Computed values

Formula	Symmetry	Case	Method	Coefficient of the T-linear term in the electronic heat capacity [mJ/(mol K²)]
tetragonal LaRh2Li4	I4/mmm	-	PBEsol+DMFT	14.896
CrB2	R-3m	(11-20) surface, 7.2 Å film	PBEsol+DMFT	7.707
orthorhombic Ti3In5	Pmmm	-	PBEsol+DMFT	15.152
rhombohedral Sc4Pd3In	R-3m	-	PBEsol+DMFT	10.520